DFT results

PET-MAD, harmonic, on a structure that the potential relaxed and DFT didn't predicts that SrNb2O5 in Cmmm has a ratio of the lowest phonon gap's upper edge to its lower (1 if there is no gap) by a learned potential of 1, a zero-point energy by a learned potential of 57.4 meV per atom and a vibrational entropy at 298 K by a learned potential of 180.8 J/(mol K).
DFT (r2SCAN) predicts that Ag₂La₃ in #123 has an energy above hull of 4 meV/atom, a cohesive energy of 3.72 eV/atom, a states at Fermi level of 0.91 per eV per atom, an unenhanced Sommerfeld coefficient of 10.65 mJ/(mol K²) and a density of 7.02 g/cm³.
r2SCAN, harmonic, at constant volume gives CoHf₆Sb₂ in #189 (element: Co) a harmonic heat capacity at 298 K by r2SCAN of 216.9 J/(mol K).
PBEsol+DMFT predicts that NiSrS₃ in #194 has an electronic heat capacity coefficient γ of 3.945 mJ/(mol K²).
PBEsol+DMFT gives PdNb₂ in #12 an electronic heat capacity coefficient γ of 5.280 mJ/(mol K²).
DFT (r2SCAN) predicts that Ag₆SrO₄ in #52 has an isochoric heat capacity (50 K) of 109 J/(mol K), an isochoric heat capacity (100 K) of 165 J/(mol K), an isochoric heat capacity (200 K) of 220 J/(mol K), an isochoric heat capacity (298 K) of 245 J/(mol K), an isochoric heat capacity (600 K) of 266 J/(mol K) and an isochoric heat capacity (1000 K) of 272 J/(mol K).
DFT (r2SCAN) gives Au₂NiLa in #63 an energy above hull of 45 meV/atom, a cohesive energy of 4.48 eV/atom, a states at Fermi level of 0.51 per eV per atom, an unenhanced Sommerfeld coefficient of 4.84 mJ/(mol K²), a density of 12.46 g/cm³ and a formation energy with spin-orbit coupling of -0.635 eV/atom.
DFT (r2SCAN) gives Au₂Mg₃Y in #26 an energy above hull of 3 meV/atom, a cohesive energy of 3.31 eV/atom, a states at Fermi level of 0.46 per eV per atom, an unenhanced Sommerfeld coefficient of 6.48 mJ/(mol K²), a density of 7.23 g/cm³ and a formation energy with spin-orbit coupling of -0.645 eV/atom.